Computed values

With DFT-r2SCAN, we obtain for Y2Pt4Ga3Sn (space group P-4m2, no. 115) a NN Pt–Ga separation of 2.43 Å, a NN Pt–Sn separation of 2.66 Å and a NN Y–Pt separation of 3.14 Å. With r²SCAN+rVV10, we obtain for Ba3B2S6 (space group C2/c, no. 15) a NN B–S separation of 1.82 Å and a NN Ba–S separation of 3.17 Å. Calculations on RhPd14Ga (space group Amm2, no. 38) with DFT-r2SCAN yield a NN Pd–Ga separation of 2.71 Å, a NN Rh–Pd separation of 2.71 Å and a nearest-neighbour Pd–Pd distance of 2.73 Å. With r²SCAN+rVV10, we obtain for C16H12Cd3N2O16 (space group P-1) a NN H–O separation of 0.99 Å, a NN H–C separation of 1.08 Å, a NN C–O separation of 1.25 Å, a NN N–C separation of 1.33 Å, a nearest-neighbour C–C distance of 1.39 Å and a NN Cd–O separation of 2.23 Å. Calculations on Ag3Au2In2 (space group C2/m, no. 12) with DFT-r2SCAN yield a nearest-neighbour Ag–Ag distance of 2.86 Å, a NN Ag–In separation of 2.91 Å and a NN Au–In separation of 2.93 Å. Calculations on RbTl(SeH)2 (space group I4/m, no. 87) with r²SCAN+rVV10 yield a NN H–Se separation of 1.49 Å, a NN Tl–Se separation of 3.29 Å and a NN Rb–Se separation of 3.49 Å. With DFT-r2SCAN, we obtain for Ir3Ga2S2 (space group R-3m, no. 166) a NN Ir–S separation of 2.29 Å, a NN Ga–S separation of 2.60 Å and a NN Ir–Ga separation of 2.65 Å. With r²SCAN+rVV10, we obtain for ScAlPo3 (space group Ama2, no. 40) a NN Al–Po separation of 2.68 Å and a NN Sc–Po separation of 2.98 Å. With DFT-r2SCAN, we obtain for Ti2TaP (space group Cmcm, no. 63) a NN Ti–P separation of 2.48 Å and a NN Ta–P separation of 2.62 Å. With r²SCAN+rVV10, we obtain for ZnInCl3 (space group P1, no. 1) a NN Zn–Cl separation of 2.21 Å and a NN In–Cl separation of 2.98 Å. Calculations on Ca2MgZn4In3 (space group P-4m2, no. 115) with DFT-r2SCAN yield a NN Zn–In separation of 2.60 Å, a NN Mg–Zn separation of 2.74 Å and a NN Ca–In separation of 3.35 Å. Calculations on BaV12S16 (space group Cm, no. 8) with DFT-r2SCAN yield a NN V–S separation of 2.38 Å and a NN Ba–S separation of 3.15 Å. Calculations on BiInSn2Se5 (space group Cmc21, no. 36) with r²SCAN+rVV10 yield a NN In–Se separation of 2.54 Å, a NN Sn–Se separation of 2.82 Å and a NN Bi–Se separation of 2.84 Å. Calculations on La2Ni2Sb (space group P4/mbm) with DFT-r2SCAN yield a nearest-neighbour Ni–Ni distance of 2.42 Å, a NN La–Ni separation of 2.94 Å and a NN Ni–Sb separation of 2.96 Å. With DFT-r2SCAN, we obtain for La2Zn3Al5 (space group P-4m2, no. 115) a NN Zn–Al separation of 2.48 Å, a nearest-neighbour Zn–Zn distance of 2.55 Å, a nearest-neighbour Al–Al distance of 2.66 Å and a NN La–Al separation of 3.27 Å. With r²SCAN+U, we obtain for MgMn2(PO4)2 (space group P1, no. 1) a NN P–O separation of 1.51 Å, a NN Mg–O separation of 1.95 Å and a NN Mn–O separation of 2.04 Å.